First-principles data

CsPbDyI$_{6}$ (P312) | r2SCAN+rVV10 | unit cell volume 448.7 Å³ | number of atoms in the cell 9
Zn$_{4}$H$_{2}$SCl$_{4}$ (I$\bar{4}$) | DFT-HSE06 | unit cell volume 542.1 Å³ | number of formula units Z 2
Cd2ZnSeTe2 (I-4m2) | Stillinger-Weber (force field) | unit cell volume (Z = 2) 359.0 Å³ | volume per atom 29.92 Å³
Lu2Zr2O7 (Amm2) | DFT-r2SCAN | volume of the unit cell (Z = 2) 273.5 Å³
Nb$_{3}$Ru$_{6}$AlAg$_{2}$ (Immm) | DFT-PBEsol | unit cell volume 355.4 Å³ | number of atoms in the cell 24
LaRh$_{2}$SiAs (I4mm) | BLYP | unit cell volume 195.6 Å³ | number of formula units Z 2
FeTi(BO3)2 (P-31c) | r2SCAN+U | unit-cell volume (20 atoms) 188.8 Å³
delafossite ScAgO$_{2}$ (R$\bar{3}$m) | DFT-r2SCAN | unit cell volume (hexagonal axes, 12 atoms) 166.4 Å³